MACE-MPA-0 (machine-learned potential) gives cupric sulfide [P63mc] a lowest optical phonon at the zone centre (negative if imaginary) of 26.18 cm⁻¹.
r²SCAN gives LaHfPt [P4/nmm] a plasma frequency of 4.19 eV, a rms Fermi velocity of 4.81 ×10⁵ m/s, a resistivity times mean free path of 14.0 ×10⁻¹⁶ Ω m², a lowest plasma frequency of 3.83 eV, a highest plasma frequency of 4.82 eV and a resistivity times mean free path along best axis of 11.0 ×10⁻¹⁶ Ω m².